| Compound | Space group | System | Functional | Remark | Result | experiment |
|---|---|---|---|---|---|---|
| tetragonal Ti5FeNi4 | P4/mmm, tetragonal | - | r2SCAN | - | (ρλ)_max (worst transport axis) 59.4 ×10⁻¹⁶ Ω m² | - |
| tetragonal PrCoGe3 | I4mm, tetragonal | - | r2SCAN | 4f levels left out | computed energy gap 0.00 eV | - |
| Cu2CdSiSeTe3 | Cm | - | LDA | - | lowest zone-center optical phonon frequency (negative if imaginary) 44.99 cm^-1 | - |
| monoclinic Cu2PtGa | P21/m, monoclinic | - | r2SCAN | - | Re ε_r at 633 nm wavelength -6.8; imaginary part of the relative permittivity at 633 nm 17 | - |
| tetragonal TaNbCu3Al3 | P4mm, tetragonal | -3% biaxial strain parallel to (001) | r2SCAN | without LO-TO splitting | highest phonon wavenumber at q = 0 (without LO–TO splitting) 395 cm^-1 | - |
| 4H-SiC | P63mc, hexagonal | complex formed by an interstitial oxygen atom and a substitutional arsenic impurity at the silicon site (O_i–As_Si) | r2SCAN | - | ε(+/−) − E_v 1.69 eV | - |
| ThCr2Si2-type SrCo2P2 | I4/mmm, tetragonal | - | r2SCAN | - | computed energy gap 0.00 eV | - |
| hexagonal PrNi5Sn | P63/mmc, hexagonal | - | r2SCAN | 4f levels left out | computed energy gap 0.00 eV | - |
| rhombohedral RbDyS2 | R-3m, rhombohedral | holes | HSE06 | - | (PF/τ)_max (300 K) 12 ×10¹⁰ W/(m K² s); (PF/τ)_max (600 K) 25 ×10¹⁰ W/(m K² s); (PF/τ)_max (900 K) 43 ×10¹⁰ W/(m K² s) | - |
| monoclinic V3WSe8 | Cm, monoclinic | - | r²SCAN+U+rVV10 and PBEsol+U | signs depend on the cell's orientation | piezoelectric strain constant d31 -0.1 pC/N; piezoelectric strain constant d32 -1.1 pC/N; piezoelectric strain constant d33 6.5 pC/N; piezoelectric strain constant d35 -0.5 pC/N | - |
| monoclinic BaAl2O4 | C2, monoclinic | - | PBEsol | - | maximum phonon frequency at Γ (simulation cell) 956.8 cm^-1 | - |
| hexagonal Gd3OsAl3Ge2 | P-62m, hexagonal | recoil-free γ-ray resonance absorption by osmium-189 | r2SCAN | - | Os isomer shift relative to a ¹⁸⁹Ir source -0.49 mm/s | - |
| Ag15CuNbP15N32 | I-4 | - | r²SCANh | - | E_f -0.20 eV/atom | - |
| SrCaZnBi2 | Cmc21 | at 600 K | r²SCAN+rVV10 | - | frequency at 50% cumulative lattice thermal conductivity 31 cm^-1; frequency at 90% cumulative lattice thermal conductivity 128 cm^-1 | - |
| cubic Cs16IF15 | Fm-3m, cubic | - | HSE06 | - | computed energy gap 6.64 eV | - |
| orthorhombic KBaTi2O6 | Pmm2, orthorhombic | - | PBEsol | - | lowest zone-center optical phonon frequency (negative if imaginary) 31.45 cm^-1; electron-phonon coupling strength λ 0.230; mean free path l_e of conduction electrons at 300 K 3.925 nm | - |
| orthorhombic KBaPO4 | Pnma, orthorhombic | negative charge carriers (e⁻) | HSE06+SOC | - | Seebeck coefficient S at T = 600 K and doping concentration 1e+18 cm⁻³ -488 μV/K; Seebeck coefficient S at T = 600 K and doping concentration 1e+19 cm⁻³ -293 μV/K; Seebeck coefficient S at T = 600 K and doping concentration 1e+20 cm⁻³ -120 μV/K | - |
| vertical Mo0.5W0.5Te2/BiTeI heterostructure of monolayers | - | - | r²SCAN+rVV10 | unreliable, as it has next to no gap | E_b 13.33 meV Å⁻²; interface spacing 3.784 Å | - |
| rock salt CaO | - | -3.6% biaxial strain parallel to (110) | HSE06+BSE | - | electron–hole binding energy of the lowest direct excitonic state 0.440 eV; photon energy of the first optically allowed exciton resonance 5.040 eV; BSE refractive index at 589 nm 2.011 | unstrained CaO (lime, Fm-3m): refractive index = 1.838 (at 589 nm) |
| triclinic Na2VOF5 | P1, triclinic | - | r2SCAN | - | cell volume per atom 15.5 Å^3/atom | - |
| trigonal SrTlO6I | P312, trigonal | uniaxial strain ∥ [1-100]: -2% | SOGGA11 | - | strain energy E_s 2.187 meV atom⁻¹; applied uniaxial stress (σ > 0 for tension) -1.921 GPa | - |
| cubic ordered AlP0.875As0.125 | F-43m, cubic | - | PET-MAD-S 1.6+D3(BJ) (machine-learned potential) | without LO-TO splitting | highest phonon wavenumber at q = 0 (without LO–TO splitting) 436 cm^-1 | - |
| W59Mo31B10 amorphous alloy | - | - | r2SCAN | a learned potential made the glass; some cells are partly ordered; this method failed its lab check | total thermal conductivity κ_tot at T = 300 K 5.88 W/(m K); electronic part of the thermal conductivity (κ_el) at 300 K 5.30 W/(m K); phononic thermal conductivity k_ph at 300 K 0.58 W/(m K) | - |
| Er4NiGa12 | Im-3m | - | r2SCAN | - | reflectivity at 450 nm 65 %; reflectivity at 550 nm 66 %; reflectivity at 633 nm 64 %; reflectivity at 650 nm 64 % | - |